| Formula | Space group | System | Theory | Remark | Result |
|---|---|---|---|---|---|
| CdSnAsP | R3m | CB electrons | r²SCAN with spin–orbit coupling | The undoped crystal's own electrons and holes change the coefficient by 10 μV/K or more up to 10¹⁹ per cm³ at 300 K, up to 10²⁰ at 600 K and up to 10²⁰ at 900 K, and the second set's often at heavier doping and lower temperature too. Those values hang on the overlap, and on giving electrons and holes the same relaxation time. r2SCAN can close a real gap. HSE06 gives these bands a gap of 0.05 eV | Seebeck coefficient at 900 K (doping 1e+18 per cm³) -53 μV/K; Seebeck coefficient at 900 K (doping 1e+19 per cm³) -59 μV/K; Seebeck coefficient at 900 K (doping 1e+20 per cm³) -105 μV/K; Seebeck coefficient at 900 K (doping 1e+21 per cm³) -76 μV/K |
| CsErSiS4 | P212121 | - | r²SCAN+rVV10 and r²SCAN | - | electron Frohlich coupling 4.25; electron polaron binding 110 meV; hole Frohlich coupling 4.47; hole polaron binding 116 meV; mean longitudinal polar phonon 25 meV |
| A15 Mo3Al | Pm-3n | - | PET-OMAD-S (machine-learned potential) | - | shear modulus (Hill average) 133.3 GPa; Young's modulus (Hill average) 334.5 GPa; elastic constant C11 454.6 GPa; elastic constant C12 113.6 GPa; elastic constant C44 113.0 GPa; highest zone-centre vibration of the computed cell 350.5 cm⁻¹ |
| wurtzite-derived MnGeN2 | - | - | r²SCAN and HSE06 | signs depend on the cell's orientation | piezoelectric stress coefficient (e15) -0.30 C/m²; piezoelectric stress coefficient (e24) -0.16 C/m²; piezoelectric stress coefficient (e31) -0.34 C/m²; piezoelectric stress coefficient (e32) -0.48 C/m²; piezoelectric stress coefficient (e33) 0.60 C/m² |
| Pd4AlGe | Pmc21 | - | DFT-r2SCAN | - | states at the Fermi level per eV per atom of its element (Pd 4d) 0.15; states at the Fermi level per eV per atom of its element (Al 3p) 0.22; states at the Fermi level per eV per atom of its element (Ge 4s) 0.036; states at the Fermi level per eV per atom of its element (Ge 4p) 0.28 |
| W2MoCoB3 | Cmcm | - | DFT-r2SCAN | - | elastic constant (C11) 571 GPa; elastic constant (C12) 243 GPa; elastic constant (C13) 233 GPa; elastic constant (C22) 625 GPa; elastic constant (C23) 178 GPa; elastic constant (C33) 647 GPa |
| NiCuSn4 | P4/mmm | - | DFT-r2SCAN | - | interband ε2 (0.5 eV) 68; interband ε2 (0.75 eV) 35; interband ε2 (1 eV) 29; interband ε2 (1.25 eV) 33; interband ε2 (1.5 eV) 48; interband ε2 (2 eV) 26 |
| BaCoN | Cmcm | - | DFT-r2SCAN | - | volume 21 Å³ per atom |